crystal & symmetry & functional & result \\
\hline
Tl$_{4}$AgNp$_{3}$O$_{12}$ & Im$\bar{3}$m, #229 & r²SCAN+U & Tl 6s projected DOS at the Fermi level (states/eV per Tl atom) 0.094; Tl 6p projected DOS at the Fermi level (states/eV per Tl atom) 0.010; Ag 4d projected DOS at the Fermi level (states/eV per Ag atom) 1.14; Np 6d projected DOS at the Fermi level (states/eV per Np atom) 0.008; Np 5f projected DOS at the Fermi level (states/eV per Np atom) 0.32; O 2p projected DOS at the Fermi level (states/eV per O atom) 0.21 \\
Ba$_{6}$AgAu$_{3}$ & P2$_{1}$/m, #11 & DFT-r2SCAN & Ba 5d projected DOS at the Fermi level (states/eV per Ba atom) 0.70; Ag 4d projected DOS at the Fermi level (states/eV per Ag atom) 0.018; Au 5d projected DOS at the Fermi level (states/eV per Au atom) 0.021 \\
TiMnFeGa & F$\bar{4}$3m, #216 & DFT-r2SCAN & Ti 3d projected DOS at the Fermi level (states/eV per Ti atom) 0.40; Mn 3d projected DOS at the Fermi level (states/eV per Mn atom) 0.34; Fe 3d projected DOS at the Fermi level (states/eV per Fe atom) 0.83; Ga 4s projected DOS at the Fermi level (states/eV per Ga atom) 0.029; Ga 4p projected DOS at the Fermi level (states/eV per Ga atom) 0.28 \\
Sr$_{2}$ZnSi & Amm2, #38 & DFT-r2SCAN & Sr 4d projected DOS at the Fermi level (states/eV per Sr atom) 0.37; Zn 3d projected DOS at the Fermi level (states/eV per Zn atom) 0.007; Si 3p projected DOS at the Fermi level (states/eV per Si atom) 0.37 \\
Y$_{2}$AgAu$_{4}$Ga$_{3}$ & P$\bar{4}$m2, #115 & DFT-r2SCAN & Y 4d projected DOS at the Fermi level (states/eV per Y atom) 0.88; Ag 4d projected DOS at the Fermi level (states/eV per Ag atom) 0.074; Au 5d projected DOS at the Fermi level (states/eV per Au atom) 0.11; Ga 4s projected DOS at the Fermi level (states/eV per Ga atom) 0.051; Ga 4p projected DOS at the Fermi level (states/eV per Ga atom) 0.56 \\
Ni$_{3}$Ga & P6$_{3}$/mmc, #194 & DFT-r2SCAN & Ni 3d projected DOS at the Fermi level (states/eV per Ni atom) 0.80; Ga 4s projected DOS at the Fermi level (states/eV per Ga atom) 0.035; Ga 4p projected DOS at the Fermi level (states/eV per Ga atom) 0.16 \\
Mg$_{4}$RhAu$_{3}$ & P4/mmm, #123 & DFT-r2SCAN & Rh 4d projected DOS at the Fermi level (states/eV per Rh atom) 0.41; Au 5d projected DOS at the Fermi level (states/eV per Au atom) 0.047 \\
G-phase Mg$_{6}$Ni$_{16}$Ge$_{7}$ & - & DFT-r2SCAN & Ni 3d projected DOS at the Fermi level (states/eV per Ni atom) 0.81; Ge 4s projected DOS at the Fermi level (states/eV per Ge atom) 0.043; Ge 4p projected DOS at the Fermi level (states/eV per Ge atom) 0.47 \\
Sr$_{4}$Mn$_{3}$Ge$_{3}$O$_{15}$ & P6$_{3}$/m, #176 & r²SCAN+U & Sr 4d projected DOS at the Fermi level (states/eV per Sr atom) 0.007; Mn 3d projected DOS at the Fermi level (states/eV per Mn atom) 0.55; Ge 4s projected DOS at the Fermi level (states/eV per Ge atom) 0.002; Ge 4p projected DOS at the Fermi level (states/eV per Ge atom) 0.015; O 2p projected DOS at the Fermi level (states/eV per O atom) 0.11 \\
MgNiGa$_{4}$ & Cmcm, #63 & DFT-r2SCAN & Ni 3d projected DOS at the Fermi level (states/eV per Ni atom) 0.31; Ga 4s projected DOS at the Fermi level (states/eV per Ga atom) 0.063; Ga 4p projected DOS at the Fermi level (states/eV per Ga atom) 0.28 \\
Hf$_{3}$Zr$_{2}$NbN$_{6}$ & C2/m, #12 & DFT-r2SCAN & Hf 5d projected DOS at the Fermi level (states/eV per Hf atom) 0.33; Zr 4d projected DOS at the Fermi level (states/eV per Zr atom) 0.55; Nb 4d projected DOS at the Fermi level (states/eV per Nb atom) 0.57; N 2p projected DOS at the Fermi level (states/eV per N atom) 0.094 \\
HfTaZn$_{4}$ & F$\bar{4}$3m, #216 & DFT-r2SCAN & Hf 5d projected DOS at the Fermi level (states/eV per Hf atom) 0.85; Ta 5d projected DOS at the Fermi level (states/eV per Ta atom) 1.33; Zn 3d projected DOS at the Fermi level (states/eV per Zn atom) 0.016 \\
Sc$_{5}$InGa$_{3}$ & P6$_{3}$/mcm, #193 & DFT-r2SCAN & Sc 3d projected DOS at the Fermi level (states/eV per Sc atom) 1.01; In 5s projected DOS at the Fermi level (states/eV per In atom) 0.053; In 5p projected DOS at the Fermi level (states/eV per In atom) 0.15; Ga 4s projected DOS at the Fermi level (states/eV per Ga atom) 0.014; Ga 4p projected DOS at the Fermi level (states/eV per Ga atom) 0.26 \\
Ti$_{2}$CrMn$_{5}$B$_{2}$ & P4/mbm, #127 & DFT-r2SCAN & Ti 3d projected DOS at the Fermi level (states/eV per Ti atom) 0.58; Cr 3d projected DOS at the Fermi level (states/eV per Cr atom) 0.33; Mn 3d projected DOS at the Fermi level (states/eV per Mn atom) 0.59; B 2p projected DOS at the Fermi level (states/eV per B atom) 0.075 \\
VFe$_{4}$Ir$_{15}$ & P4/mmm, #123 & DFT-r2SCAN & V 3d projected DOS at the Fermi level (states/eV per V atom) 0.80; Fe 3d projected DOS at the Fermi level (states/eV per Fe atom) 0.57; Ir 5d projected DOS at the Fermi level (states/eV per Ir atom) 0.82 \\
In3Te2Se & I4/mmm & r²SCAN+rVV10 & In 5s projected DOS at the Fermi level (states/eV per In atom) 0.35; In 5p projected DOS at the Fermi level (states/eV per In atom) 0.17; Te 5s projected DOS at the Fermi level (states/eV per Te atom) 0.024; Te 5p projected DOS at the Fermi level (states/eV per Te atom) 0.36; Se 4p projected DOS at the Fermi level (states/eV per Se atom) 0.37 \\
Ca2Ga3Si & Pmm2 & DFT-r2SCAN & Ca 3d projected DOS at the Fermi level (states/eV per Ca atom) 0.30; Ga 4s projected DOS at the Fermi level (states/eV per Ga atom) 0.008; Ga 4p projected DOS at the Fermi level (states/eV per Ga atom) 0.22; Si 3p projected DOS at the Fermi level (states/eV per Si atom) 0.14 \\
PdGeIrO$_{6}$ & P$\bar{3}$1c, #163 & DFT-r2SCAN & Pd 4d projected DOS at the Fermi level (states/eV per Pd atom) 0.36; Ge 4s projected DOS at the Fermi level (states/eV per Ge atom) 0.045; Ge 4p projected DOS at the Fermi level (states/eV per Ge atom) 0.019; Ir 5d projected DOS at the Fermi level (states/eV per Ir atom) 0.99; O 2p projected DOS at the Fermi level (states/eV per O atom) 0.18 \\
ScZr$_{4}$Se$_{8}$ & R$\bar{3}$m, #166 & DFT-r2SCAN & Sc 3d projected DOS at the Fermi level (states/eV per Sc atom) 0.54; Zr 4d projected DOS at the Fermi level (states/eV per Zr atom) 0.85; Se 4p projected DOS at the Fermi level (states/eV per Se atom) 0.098 \\
LuIn3 & Pm-3m & DFT-r2SCAN & Lu 5d projected DOS at the Fermi level (states/eV per Lu atom) 0.58; Lu 4f projected DOS at the Fermi level (states/eV per Lu atom) 0.003; In 5s projected DOS at the Fermi level (states/eV per In atom) 0.14; In 5p projected DOS at the Fermi level (states/eV per In atom) 0.27 \\
Ca$_{3}$Cu$_{2}$Sn$_{3}$ & Cmcm, #63 & DFT-r2SCAN & Ca 3d projected DOS at the Fermi level (states/eV per Ca atom) 0.27; Cu 3d projected DOS at the Fermi level (states/eV per Cu atom) 0.11; Sn 5s projected DOS at the Fermi level (states/eV per Sn atom) 0.021; Sn 5p projected DOS at the Fermi level (states/eV per Sn atom) 0.50 \\
Y$_{3}$Mg$_{3}$RhPt$_{2}$ & P$\bar{6}$2m, #189 & DFT-r2SCAN & Y 4d projected DOS at the Fermi level (states/eV per Y atom) 0.97; Rh 4d projected DOS at the Fermi level (states/eV per Rh atom) 0.29; Pt 5d projected DOS at the Fermi level (states/eV per Pt atom) 0.14 \\
manganese aluminum & P4/nmm, #129 & DFT-r2SCAN & Mn 3d projected DOS at the Fermi level (states/eV per Mn atom) 0.51; Al 3p projected DOS at the Fermi level (states/eV per Al atom) 0.18 \\
CaYPd$_{8}$B$_{2}$ & P6/mmm, #191 & DFT-r2SCAN & Ca 3d projected DOS at the Fermi level (states/eV per Ca atom) 0.13; Y 4d projected DOS at the Fermi level (states/eV per Y atom) 0.32; Pd 4d projected DOS at the Fermi level (states/eV per Pd atom) 0.14; B 2p projected DOS at the Fermi level (states/eV per B atom) 0.22 \\